When a fluorine–nitrogen defect pair (F_O–N_O) in zircon-type ZrSiO4 is calculated with PBE0, the binding energy (positive if they attract) (F_O(+1) + N_O(+1) → F_O–N_O(+2)) is -0.11 eV, the binding energy (positive if they attract) (F_O(+1) + N_O(0) → F_O–N_O(+1)) is 0.22 eV and the binding energy (positive if they attract) (F_O(+1) + N_O(-1) → F_O–N_O(0)) is 0.61 eV.
We ran HSE06 on a beryllium–oxygen defect pair (Be_Al–O_As) in AlAs and found that its binding energy (positive if they attract) (Be_Al(-1) + O_As(+1) → Be_Al–O_As(0)) is 1.05 eV.
When O on As's site next to Te on As's site in zinc-blende GaAs in F-43m is calculated with HSE06, the binding energy (positive if they attract) (O_As(+1) + Te_As(+1) → O_As–Te_As(+2)) is -0.14 eV.
We ran HSE06 on a magnesium–titanium defect pair (Mg_In–Ti_In) in bixbyite In2O3 and found that its binding energy (positive if they attract) (Fermi level at mid-gap) is 0.43 eV, its binding energy (positive if they attract) (Fermi level at the conduction band's bottom) is 0.43 eV and its binding energy (positive if they attract) (between neutral defects) is 2.27 eV.
When a magnesium–lithium defect pair (Mg_Si–Li_i) in low quartz (SiO2) is calculated with r²SCAN (remark: the host may rearrange around Mg_Si–Li_i(+2); the host may rearrange around Mg_Si(+1); a lower state of Mg_Si(+1) may be missing), the binding energy (positive if they attract) (Mg_Si(+1) + Li_i(+1) → Mg_Si–Li_i(+2)) is -0.03 eV.
When an arsenic–oxygen defect pair (As_Si–O_i) in zinc-blende Si0.5Ge0.5 (long-range-ordered alloy) is calculated with r²SCAN (remark: As_Si–O_i(+1) can rearrange into a lower defect), the binding energy (positive if they attract) (As_Si(+1) + O_i(0) → As_Si–O_i(+1)) is 0.10 eV.
When an aluminum–aluminum defect pair (Al_Y–Al_Y) in cubic Y2O3 in Ia-3 is calculated with HSE06, the binding energy (positive if they attract) (Al_Y(0) + Al_Y(+1) → Al_Y–Al_Y(+1)) is 0.76 eV, the binding energy (positive if they attract) (Al_Y(0) + Al_Y(0) → Al_Y–Al_Y(0)) is 0.41 eV and the binding energy (positive if they attract) (Al_Y(-1) + Al_Y(0) → Al_Y–Al_Y(-1)) is 0.53 eV.
We ran PBE0 on a vacancy–oxygen defect pair (V_Si–O_i) in β-Si3N4 (remark: the host may rearrange around v_Si–O_i(-6); v_Si–O_i(-6) may not be converged; v_Si–O_i can rearrange into a lower defect; v_Si(-4) may not be converged; v_Si can rearrange into a lower defect; the host may rearrange around O_i(-2)) and found that its binding energy (positive if they attract) (v_Si(-4) + O_i(-2) → v_Si–O_i(-6)) is -1.89 eV.
We ran PBE0 on a silicon–titanium defect pair (Si_Hf–Ti_Hf) in m-HfO2 (remark: some electrons of Si_Hf–Ti_Hf(-3) may be the host's own; some electrons of Si_Hf(-2) may be the host's own) and found that its binding energy (positive if they attract) (Si_Hf(-2) + Ti_Hf(-1) → Si_Hf–Ti_Hf(-3)) is -0.09 eV.
When a tantalum–yttrium defect pair (Ta_Hf–Y_Zr) in ordered Hf0.5Zr0.5O2 in Pc (long-range-ordered alloy) is calculated with HSE06 (remark: some electrons of Ta_Hf–Y_Zr(-4) may be the host's own; some electrons of Ta_Hf(-3) may be the host's own), the binding energy (positive if they attract) (Ta_Hf(-3) + Y_Zr(-1) → Ta_Hf–Y_Zr(-4)) is -0.29 eV.
When an arsenic–germanium defect pair (As_N–Ge_Ga) in GaN is calculated with HSE06, the binding energy (positive if they attract) (As_N(0) + Ge_Ga(+1) → As_N–Ge_Ga(+1)) is 0.15 eV.
We ran HSE06 on P on Si's site next to P on Si's site in Si2N2O in Cmc21 (remark: some electrons of P_Si–P_Si(-4) may be the host's own; P_Si–P_Si(-4) may not be converged; some electrons of P_Si(-3) may be the host's own) and found that its binding energy (positive if they attract) (Fermi level at the conduction band's bottom) is -1.46 eV.